{"formula": "GeTeSe", "sg": "P3m1, No. 156", "xc": "GGA-PBEsol", "remark": "doubtful: the cell and its end members may not have kept one structure", "energy of mixing ΔE_mix (reference states: GeTe2 and GeSe2, both in space group P-3m1) [meV/atom]": 39.50}